DFT results

Task: estimate the r2SCAN+D3(BJ) result for Ga₅InTe₃Se₃ [No. 8] (+1% biaxial strain parallel to (001)).
Answer: distance from Te to its farthest first-shell neighbor 2.824 Å and relative change in the (001) interplanar spacing -0.175 %